First-principles data

compound  symmetry  functional  vibrational entropy (50 K) [J/(mol K)]  vibrational entropy (100 K) [J/(mol K)]  vibrational entropy (200 K) [J/(mol K)]  vibrational entropy (298 K) [J/(mol K)]  vibrational entropy (600 K) [J/(mol K)]  vibrational entropy (1000 K) [J/(mol K)]  observed
Cu2Al6O5(BO3)4  Cm  DFT (r2SCAN)  17  67  212  360  731  1061  -
Sc4 Se3 Si1  I4/mmm  DFT (r2SCAN)  16.8  70.4  171.2  242.4  376.0  476.8  -
double perovskite NaCa₂IO₆  -  DFT (r2SCAN)  11  46  125  194  344  465  -
Po1 Zn1  F-43m  r2SCAN+rVV10  19.6  42.6  73.0  92.2  126.4  151.8  -
Ba1 In2 Ir1  Cmcm  DFT (r2SCAN)  33.2  82.8  145.6  184.4  253.2  304.0  -
Al5O8  P63mc  DFT (r2SCAN)  3  18  82  155  335  489  -
Y3InO6  R-3  DFT (r2SCAN)  10  45  129  202  357  480  -
beta-KBH₄  -  DFT (r2SCAN)  7.8  26.4  60.6  87.0  145.8  201.6  KBH4 (Fm-3m): standard entropy 106.3 J/(mol K) (298 K)
CaHAsO₄·2H₂O  Cc  r2SCAN+rVV10  14  51  127  192  342  473  -
Au1 Cs3 Ge4  Pmmn  DFT (r2SCAN)  103.2  202.4  325.6  402.4  539.2  640.8  -
KGdP₂O₇·2H₂O  P2₁/c  DFT (r2SCAN)  31  94  206  298  507  687  -
Ba1 Zn1  Pm-3m  DFT (r2SCAN)  25.8  54.6  87.6  107.2  142.0  167.4  -
F15 Sc1 Zr3  R-3c  DFT (r2SCAN)  23  93  264  407  705  939  -
Co1 Mg6 O8  Fm-3m  r2SCAN+U  3  22  106  200  417  598  -
Ba2CaBi2  Cmc21  r2SCAN+rVV10  59.5  125.0  204.0  252.5  339.0  402.5  -
Ba1 Nb2 O11 P2  R-3c  DFT (r2SCAN)  26  86  203  302  525  712  -